First-principles data

formula & space group & functional & result \\
\hline
Zr$_6$AlSi & #187 & PET-OMAD-S (machine-learned potential) & volume of the conventional unit cell 158.8 Å³; number of atoms in the cell 8; volume per atom 19.84 Å³ \\
AgPb & #221 & MACE-MPA-0 (machine-learned potential) & unit cell volume 49.67 Å³; number of atoms in the cell 2 \\